r2SCAN + SOC predicts that Ag2CuPtO4 [P2/m] has an orbital magnetic moment of copper with spins along [1 0 0.22] of 0.016 μB and a Cu orbital moment for magnetization along the b axis of 0.016 μB.